Calculated properties

compound	symmetry	case	method	result
Cs2NaYH6	Fm-3m	-	r2SCAN+U, at the ground state's structure	estimated energy separation from the Ce³⁺ 5d state to the conduction band minimum 0.94 eV
K$_3$Cr$_2$Cl$_9$	P6$_3$/m	-	r2SCAN+U+rVV10	calculated direct band gap 2.78 eV
wurtzite boron phosphide	-	Be replacing B (Be$_{B}$)	r2SCAN with HSE06 band edges	(0/-1) thermodynamic transition level above the valence band edge 0.08 eV; (0/-1) thermodynamic transition level below the conduction band edge 1.63 eV
ZrCu$_3$Ga	P2$_1$/m	-	r²SCAN	average volume per atom 14.4 Å³/atom